First-principles data

r2SCAN predicts that Bi16HgZr15O56 [P1] has a conventional cell volume (Z = 1) of 1315 Å³. PBEsol predicts that BeCdZnS3 [Cm] has a conventional cell volume of 229.8 Å³ and a number of atoms in the cell of 12. LDA gives ZrZn3Al2 [P4/mmm] a conventional cell volume of 182.4 Å³ and a number of formula units Z of 2. SevenNet-l3i5 (machine-learned potential) predicts that La2PdAgGe2 [P-6m2] has a conventional cell volume of 143.3 Å³ and a number of atoms in the cell of 6. HSE12s gives Ag3Sn [Cmcm] a conventional cell volume of 314.8 Å³ and a number of atoms in the cell of 16. MACE-MPA-0 (machine-learned potential) gives LiZrNiIn [P4/nmm] a conventional cell volume (8 atoms) of 136.4 Å³ and a volume per atom of 17.05 Å³. HSE06 predicts that double perovskite strontium yttrium tantalate has a conventional cell volume (20 atoms) of 280.6 Å³. r2SCAN gives MnAs2O7 [C2] a conventional cell volume (Z = 2) of 231.8 Å³. r2SCAN gives LiYC [Cmcm] a conventional cell volume (Z = 4) of 175.6 Å³. SevenNet-0 (machine-learned potential) gives SnSi3 [R3m] a conventional cell volume (hexagonal axes, 12 atoms) of 281.4 Å³. r2SCAN gives GaAlN2 [R3m] a conventional cell volume (hexagonal axes) of 131.0 Å³ and a number of formula units Z of 3. SevenNet-0 (machine-learned potential) predicts that PtCoNiSi6 [P3m1] has a conventional cell volume (9 atoms) of 126.4 Å³.